DFT results

| Crystal | Space group | Theory | Remark | Result |
|---|---|---|---|---|
| CoPt | #221 | PBE | - | cell volume 27.45 Å³; number of atoms in the cell 2 |
| Sr4AuGa | #123 | r2SCAN+SOC | - | unit cell volume (Z = 1) 220.7 Å³ |
| TaNbCo6 | #187 | PBEsol | - | cell volume 92.76 Å³; number of formula units Z 1 |
| HgZn2Cd2STe4 | #1 | r²SCAN | - | cell volume V 606.6 Å³; number of formula units Z 2 |
| MnZnO2 | #156 | rigid-ion Morse (force field) | - | cell volume V (4 atoms) 50.81 Å³ |
| LuInO3 | #185 | r2SCANh | - | unit cell volume 403.8 Å³; number of atoms in the cell 30; volume per atom 13.46 Å³ |
| FeNiP | #189 | TPSS | - | cell volume V (Z = 3) 96.14 Å³; volume per atom 10.68 Å³ |
| Hg5Se2Te3 | I-4m2 | RPBE | - | volume of the conventional unit cell 714.1 Å³; number of formula units Z 2; volume per atom 35.70 Å³ |
| Pt2PdCu3 | #123 | EAM (force field) | doubtful: it relaxed to a cell whose proportions differ from the given one's by over 8% | unit cell volume 77.74 Å³; number of formula units Z 1 |
| RaSrNH | R-3m | r2SCAN+rVV10 | - | unit-cell volume (hexagonal axes) 525.8 Å³; number of formula units Z 6 |
| Hf3WTi2N6 | #12 | optB88-vdW | - | unit cell volume 257.1 Å³; number of formula units Z 2 |
| GaAl2Sb3 | #156 | PET-OMat-S (machine-learned potential) | - | volume of the conventional unit cell (Z = 2) 361.9 Å³ |